Calculated properties

SOGGA run on La2Zn5In3 in P-4m2 finished: unit cell volume = 211.9 Å³, number of atoms in the cell = 10, volume per atom = 21.19 Å³
LDA run on Hf₄ZrTiSi₂O₁₆ in P-4m2 finished: unit cell volume = 273.7 Å³, number of atoms in the cell = 24